Calculated properties

* SnMg2S3 [P3m1]: r2SCAN volume of the conventional unit cell 154.3 Å³, number of formula units Z 1
* YIn3N4 [Pm-3m]: PBE unit cell volume (8 atoms) 108.0 Å³, volume per atom 13.49 Å³
* GaAl2P2As [P3m1]: PBEsol unit cell volume 126.9 Å³, number of formula units Z 1
* InSb [P21/m]: BEEF-vdW cell volume 119.1 Å³, number of atoms in the cell 4, volume per atom 29.76 Å³